Computed values

compound & space group & method & ΔE_f [eV atom⁻¹] \\
\hline
Li4CdGa2 & R-3m & r²SCAN & -0.29 \\
Au₃Sn₄ & #12 & r²SCAN & -0.10 \\